Computed values

rhombohedral Hf7Ca2O16 in R-3, Ca vacancy (V_Ca) diffusion, ion charge: 2, path: the easiest
functional: HSE06 on a learned potential's paths
migration energy: 1.26 eV